Calculated properties

NaCl-type BaS; DFT-PBEsol; volume of the conventional unit cell: 253.8 Å³; number of formula units Z: 4
Cd2SnGeAs4 (I-4); DFT-r2SCAN; volume of the conventional unit cell: 428.7 Å³; number of formula units Z: 2; volume per atom: 26.80 Å³
orthorhombic AlGdC (No. 63); DFT-r2SCAN; volume of the conventional unit cell: 200.5 Å³; number of formula units Z: 4
rhombohedral PbHgO3 (No. 155); DFT-r2SCAN; volume of the conventional unit cell (hexagonal axes, Z = 6): 439.5 Å³; volume per atom: 14.65 Å³
monoclinic In6Te3Se2S (No. 8); SevenNet-l3i5+D3(BJ) (machine-learned potential); volume of the conventional unit cell (24 atoms): 699.6 Å³
Hf6Nb2CrIn3 (Cmmm); DFT-PBEsol; volume of the conventional unit cell (24 atoms): 473.4 Å³
rhombohedral AlMg (No. 166); DFT-PBEsol; volume of the conventional unit cell (hexagonal axes, Z = 3): 114.9 Å³; volume per atom: 19.15 Å³
hexagonal RuWVC (No. 187); OFR2; volume of the conventional unit cell (8 atoms): 96.31 Å³
InAlN2 (P3m1); DFT (LDA); volume of the conventional unit cell (4 atoms): 50.13 Å³
monoclinic V3NbO10 (No. 6); r²SCAN+D3(BJ); volume of the conventional unit cell (14 atoms): 161.8 Å³; volume per atom: 11.56 Å³
ZrMnZnCu3 (R3m); DFT (LDA); volume of the conventional unit cell (hexagonal axes, 18 atoms): 236.0 Å³; volume per atom: 13.11 Å³
monoclinic NbI4 (No. 14); r²SCAN+rVV10; volume of the conventional unit cell: 716.4 Å³; number of atoms in the cell: 20
orthorhombic RuMnYGe2 (No. 22); PET-OMat-S (machine-learned potential); volume of the conventional unit cell (20 atoms): 350.8 Å³; volume per atom: 17.54 Å³
orthorhombic Pd4Hf3Si4 (No. 71); DFT-PBEsol; volume of the conventional unit cell: 343.8 Å³; number of atoms in the cell: 22; volume per atom: 15.63 Å³
monoclinic AlTa5 (No. 12); DFT-PBEsol; volume of the conventional unit cell (Z = 2): 209.0 Å³
orthorhombic MnO (No. 38); r²SCAN+U; volume of the conventional unit cell: 367.9 Å³; number of formula units Z: 14
rhombohedral CoFe7 (No. 166); DFT-HSE06; volume of the conventional unit cell (hexagonal axes, Z = 3): 292.6 Å³
tetragonal FeCsF4 (No. 129); r²SCAN+U; volume of the conventional unit cell: 399.6 Å³; number of formula units Z: 4
triclinic NiCu3F6 (No. 2); r²SCAN+U; volume of the conventional unit cell: 135.9 Å³; number of formula units Z: 1
InGaAl2P4 (P3m1); PET-MAD-S 1.6 (machine-learned potential); volume of the conventional unit cell: 173.8 Å³; number of formula units Z: 1
tetragonal GeS2 (No. 137); HSE06+D3; volume of the conventional unit cell (Z = 2): 138.0 Å³; volume per atom: 23.00 Å³
epsilon-Fe; SevenNet-l3i5 (machine-learned potential); volume of the conventional unit cell: 20.55 Å³; number of atoms in the cell: 2
monoclinic Co8Ge3As5 (No. 6); DFT-r2SCAN; volume of the conventional unit cell: 207.4 Å³; number of formula units Z: 1
L12 Ag3Mg (Pm-3m); DFT-PBE; volume of the conventional unit cell (Z = 1): 72.05 Å³; volume per atom: 18.01 Å³
tetragonal Bi5AuSr8 (No. 82); r²SCAN+rVV10; volume of the conventional unit cell (Z = 2): 1015 Å³
cubic SrTiO3 (Pm-3m); PBE+U; volume of the conventional unit cell: 61.77 Å³; number of formula units Z: 1; volume per atom: 12.35 Å³
orthorhombic WLaN3 (No. 33); r²SCAN+rVV10; volume of the conventional unit cell: 256.6 Å³; number of formula units Z: 4
tetragonal CuYOTe (No. 129); r²SCAN+D3(BJ)-ATM; volume of the conventional unit cell (8 atoms): 146.8 Å³
L10 CuNi; DFT-PBEsol; volume of the conventional unit cell: 21.52 Å³; number of formula units Z: 1; volume per atom: 10.76 Å³
trigonal Cu2SrGeSb2 (No. 164); PET-MAD-S 1.6 (machine-learned potential); volume of the conventional unit cell (6 atoms): 135.0 Å³; volume per atom: 22.50 Å³
orthorhombic AuBa3 (No. 62); DFT-r2SCAN; volume of the conventional unit cell (16 atoms): 775.5 Å³; volume per atom: 48.47 Å³
hexagonal Ni6NbZr (No. 187); DFT-r2SCAN; volume of the conventional unit cell (Z = 1): 99.20 Å³; volume per atom: 12.40 Å³